Calculations on Cr2TiTe4 [C2/m] with r2SCAN+rVV10 yield an average phonon frequency ⟨ω⟩ of 143 cm⁻¹, a Debye temperature from the first moment of the phonon density of states of 274 K, a maximum phonon gap width Δω<sub>max</sub> of 36 cm⁻¹, a ZPE of 26.6 meV per atom and a constant-volume specific heat capacity at 298 K of 0.252 J/g·K.

Calculations on the chromium zirconium oxide CrZrO<sub>4</sub> [P2/c] with r2SCAN+U yield an average phonon frequency of the Cr atoms of 328 cm⁻¹, an average phonon frequency of the Zr atoms of 208 cm⁻¹ and an average phonon frequency of the O atoms of 462 cm⁻¹.